Calculated properties

We ran r2SCAN on TmV₃₁C₃₁H (space group C2/m) (remark: 4f moments left out) and found that its net magnetic moment is 0.00 μB per formula unit. When Al27P26N (space group F-43m) is calculated with B3LYP, the net magnetic moment is 0.00 μB per formula unit. We ran r2SCAN+rVV10 on Hg₂GaTaO₆ (space group R3̄) and found that its net magnetic moment is 0.00 μB per formula unit. We ran r2SCAN+rVV10 on CsCu₂Sb (space group C2/m) (remark: the magnetic order is undecided) and found that its net magnetic moment is 0.2 μB per formula unit. We ran r2SCAN on NaZn₄As₃ (space group R3̄m) and found that its net magnetic moment is 0.00 μB per formula unit. We ran LDA on NbVCrCo (space group I4/mmm) and found that its net magnetic moment is 0.00 μB per formula unit. We ran r2SCAN on chromium tetraphosphide (CrP₄) (space group C2/c) and found that its net magnetic moment is 0.00 μB per formula unit. When KNa₃Si₄ (space group Cc) is calculated with r2SCAN, the net magnetic moment is 0.00 μB per formula unit. We ran PBEsol on FeCo₂Ga₃ (space group P4/mmm) and found that its net magnetic moment is 0.16 μB per formula unit. When NiAs-type titanium monoantimonide is calculated with rev-vdW-DF2, the net magnetic moment is 0.00 μB per formula unit. We ran r2SCAN on NbMoC (space group P3m1) and found that its net magnetic moment is 0.00 μB per formula unit. We ran r2SCAN on ZrCd₃ (space group Pm3̄m) (remark: the magnetic order is undecided) and found that its net magnetic moment is 0.00 μB per formula unit. When mercury(II) bromide iodide (HgIBr) (space group Pnma) is calculated with rev-vdW-DF2, the net magnetic moment is 0.00 μB per formula unit. When Co₃AgCu₃ (space group Cm) is calculated with r2SCAN (remark: another spin order may be lower), the net magnetic moment is 5.54 μB per formula unit. When NaLiZnSe₂ (space group P3m1) is calculated with HSE06, the net magnetic moment is 0.00 μB per formula unit. When Tl₃U₂VS₆ (space group C2/m) is calculated with r2SCAN, the net magnetic moment is 8.00 μB per formula unit.